crystal; symmetry; system; method; remark; defect formation energy E^f for a mid-gap Fermi level [eV]
Ca3Ga2N4; C2/c; La_Ca defect, 8f site at (0.12, 0.36, 0.54), most favorable growth conditions for the defect; r²SCAN with HSE06 band edges; further charges may be stable; 0.57
La3ONS2; C2/m; Mg on La's site, site 4i at 0.2 0 0.67, in the growth that favours it most; r²SCAN with HSE06 band edges; -; 2.15
Al4SbAs3; P-43m; Va_Al defect, in the growth limit that most favours this defect; r²SCAN+rVV10 with HSE06 band edges; further charges may be stable; 3.21
orthorhombic ZnAs; -; C_As defect, in the growth limit that most favours this defect; r²SCAN with HSE06 band edges; -; 2.63
Al2Sn(BO3)2F2; I41/amd; Si_B defect, in the growth limit that most favours this defect; r²SCAN with HSE06 band edges; -; 3.00
Sr2Ge3O8; C2/m; La_Sr defect, in the growth limit that most favours this defect; r²SCAN with HSE06 band edges; -; -0.69
Ag2Ga2TeSe3; C2; Fe on Ga's site, in the growth that favours it most; r²SCAN+rVV10 with HSE06 band edges; -; 0.33
zircon-type ScVO4; I41/amd; V vacancy, in the growth that favours it most; r²SCAN with HSE06 band edges; further charges may be stable; 5.74
NdBi2O4I; P4/mmm; Co on Nd's site, in the growth that favours it most; r²SCAN with HSE06 band edges; further charges may be stable; 2.53
HfGe2O6; C2/c; Va_O defect, 8f site at (0.13, 0.49, 0.95), most favorable growth conditions for the defect; r²SCAN with HSE06 band edges; -; 0.47
KPO3; P21/c; Ba_K defect, 4e site at (0.31, 0.74, 0.9), most favorable growth conditions for the defect; r²SCAN with HSE06 band edges; -; 0.13
Ca4AsPO; I4mm; Co_Ca defect, Wyckoff site 4b, x = 0, y = 0.5, z = 0.17, growth conditions minimizing the defect formation energy; r²SCAN with HSE06 band edges; further charges may be stable; 2.13
ZnIn2TeSe3; P1; Ho_In defect, 1a site, fractional coordinates 0.26, 0.77, 0.51, growth limit where the defect forms most readily; r²SCAN+rVV10 with HSE06 band edges; -; 1.47
Sr2CaWO6; P21/c; Li on Ca's site, in the growth that favours it most; r²SCAN with HSE06 band edges; -; 0.03
NbS4; C2/c; H_i defect, in the growth limit that most favours this defect; r²SCAN+rVV10 with HSE06 band edges; -; 0.81
Ba2LaTaO6; P21/c; Va_La defect, in the growth limit that most favours this defect; r²SCAN with HSE06 band edges; further charges may be stable; 0.16
GeSiS4; I-4; Al_Si defect, in the growth limit that most favours this defect; r²SCAN with HSE06 band edges; further charges may be stable; 0.35
2H-WS2; P63/mmc; Cr on W's site, in the growth that favours it most; r²SCAN+rVV10 with HSE06 band edges; -; 0.73
Ba2YGaTe5; Cmc21; Mg_Y defect, in the growth limit that most favours this defect; r²SCAN+rVV10 with HSE06 band edges; -; 0.62
BaZr(BO3)2; R-3; F_O defect, in the growth limit that most favours this defect; r²SCAN with HSE06 band edges; -; 0.42
β-SnB4O7; -; H_i defect, in the growth limit that most favours this defect; r²SCAN with HSE06 band edges; -; 1.63
AgMg2InSe4; I-42m; In_Mg defect, in the growth limit that most favours this defect; r²SCAN+rVV10 with HSE06 band edges; further charges may be stable; -0.05
AcSF; P4/nmm; H_i defect, in the growth limit that most favours this defect; r²SCAN with HSE06 band edges; -; 1.13
YSnF7; P21/c; Tm_Y defect, in the growth limit that most favours this defect; r²SCAN with HSE06 band edges; further charges may be stable; 0.13